Computed values

## orthorhombic KIn(TeO3)2 in Pnma
revPBE results
cell volume V: 743.2 Å³
number of atoms in the cell: 40
volume per atom: 18.58 Å³

## tetragonal HfIrSi5 (hafnium iridium silicide) in P4/mmm
DFT-PBEsol results
cell volume V (7 atoms): 107.7 Å³

## hexagonal InGaO3
PBE+D3 results
cell volume V (10 atoms): 119.6 Å³

## tetragonal Na-Bi compound NaBi in P4/mmm
DFT-r2SCAN results
cell volume V (Z = 1): 56.41 Å³

## orthorhombic Sn7WO16 (tin tungsten oxide) in Immm
DFT-PBEsol results
cell volume V (48 atoms): 588.5 Å³
volume per atom: 12.26 Å³

## cubic KAc3GeTe3 in I4132
r2SCAN+rVV10 results
cell volume V: 2429 Å³
number of formula units Z: 8

## monoclinic Pb2GeSi3C3Sn3 in Cm
DFT-r2SCAN results
cell volume V (Z = 2): 515.7 Å³

## rhombohedral Li-Cd compound Li3Cd8 in R-3m
r2SCAN+rVV10 results
cell volume V (hexagonal axes): 629.0 Å³
number of atoms in the cell: 33